Calculated properties

- Li₅NbO₅ [C2/m, #12]: vdW-DF-cx unit-cell volume 218.2 Å³, number of atoms in the cell 22
- GaAl₂C [P3̄m1, #164]: DFT-r2SCAN unit-cell volume (Z = 1) 54.60 Å³, volume per atom 13.65 Å³
- beta-SiBr₄: PET-MAD-S 1.6+D3(BJ) (machine-learned potential) unit-cell volume 664.4 Å³, number of atoms in the cell 20
- SrSnO₃ [Imma, #74]: PBEsol+D3(BJ) unit-cell volume 259.7 Å³, number of atoms in the cell 20
- SrCaZrTiO₆ [I4̄, #82]: rigid-ion Morse (force field) unit-cell volume 253.3 Å³, number of formula units Z 2
- Si₂CGe [Pmm2, #25]: PET-OMAD-S (machine-learned potential) unit-cell volume 61.64 Å³, number of atoms in the cell 4
- La₃Ni₂Ge₂ [Immm, #71]: PET-OMat-S (machine-learned potential) unit-cell volume 333.5 Å³, number of atoms in the cell 14
- MgAl₂Se₂Te₂ [C2, #5]: DFT-HSE06 unit-cell volume (Z = 2) 407.2 Å³
- PtSi₂ [Fm3̄m, #225]: DFT-r2SCAN unit-cell volume (Z = 4) 191.6 Å³, volume per atom 15.97 Å³
- Zr₃As₂ [Pnma, #62]: DFT-r2SCAN unit-cell volume 404.2 Å³, number of formula units Z 4, volume per atom 20.21 Å³
- Cd2Be2S3Se [R3m]: PET-OMat-S+D3(BJ) (machine-learned potential) unit-cell volume (hexagonal axes) 478.4 Å³, number of atoms in the cell 24
- CdGa₄Bi₄O [R3m, #160]: HISS unit-cell volume (hexagonal axes) 848.5 Å³, number of atoms in the cell 30
- MnPtPdNi5 [P4/mmm]: DFT-r2SCAN unit-cell volume 97.71 Å³, number of formula units Z 1, volume per atom 12.21 Å³
- Cu₂CdZnO₄ [Pm, #6]: AM05 unit-cell volume 100.4 Å³, number of atoms in the cell 8
- BaBi₂O₄ [C2/m, #12]: DFT-r2SCAN unit-cell volume (28 atoms) 603.1 Å³, volume per atom 21.54 Å³
- Fe₂Co₃Sb₄ [Cm, #8]: DFT-PBEsol unit-cell volume (Z = 2) 301.0 Å³
- Mg₈CuAuO₁₀ [P4/m, #83]: DFT-r2SCAN unit-cell volume 194.7 Å³, number of atoms in the cell 20
- Na₂Li₂SrP₂ [R3̄m, #166]: r2SCAN+D3(BJ)-ATM unit-cell volume (hexagonal axes) 428.8 Å³, number of atoms in the cell 21
- SrGe2Se3 [P-3m1]: M06-SX unit-cell volume (Z = 1) 152.5 Å³, volume per atom 25.42 Å³
- NiTa₃Te₄ [C2/m, #12]: r2SCAN+rVV10 unit-cell volume (Z = 4) 789.8 Å³
- CaScBi₂ [R3̄m, #166]: DFT-PBEsol unit-cell volume (hexagonal axes) 351.9 Å³, number of formula units Z 3, volume per atom 29.33 Å³
- Fe3CoPtNi5 [Pm]: EAM (force field) unit-cell volume (10 atoms) 112.9 Å³
- CeMn₂Ge₂N [P4/mmm, #123]: DFT-r2SCAN unit-cell volume (6 atoms) 94.02 Å³
- YCu6Si2 [I4/mmm]: DFT-r2SCAN unit-cell volume 248.4 Å³, number of formula units Z 2, volume per atom 13.80 Å³